r2SCAN gives C1 Mn4 Si3 (No. 215) a total spin moment of 11.35 μB per formula unit.
LDA predicts that Mo1 Se4 V1 (No. 187) has a total spin moment of 0.69 μB per formula unit.
PBE predicts that Mn1 Pd1 Pt2 (No. 99) (remark: another spin order may be lower) has a total spin moment of 4.06 μB per formula unit.
r²SCAN+U gives In2MoO5 (P1) (remark: the magnetic order is undecided) a total spin moment of 2.0 μB per formula unit.
HSEsol predicts that Bi2 Mn1 O9 Pb3 (No. 164) (remark: another spin order may be lower) has a total spin moment of 3.28 μB per formula unit.
r2SCAN predicts that FrCu2F6 (I41/amd) has a total spin moment of 0.00 μB per formula unit.
r²SCAN+rVV10 predicts that Br6 Cs2 Pa1 (No. 225) has a total spin moment of 1.00 μB per formula unit.
r2SCAN gives O3 P1 Tl1 (No. 14) a total spin moment of 0.00 μB per formula unit.
PBE predicts that Ni5 Pd1 (No. 12) (remark: another spin order may be lower) has a total spin moment of 3.56 μB per formula unit.
r²SCAN+rVV10 gives La2Mg2Te5 (P42/nmc) a total spin moment of 0.00 μB per formula unit.
LDA gives Hf2NiAg3 (P4mm) a total spin moment of 0.00 μB per formula unit.
LDA predicts that Co2 Ni1 Pd3 (No. 156) (remark: another spin order may be lower) has a total spin moment of 5.24 μB per formula unit.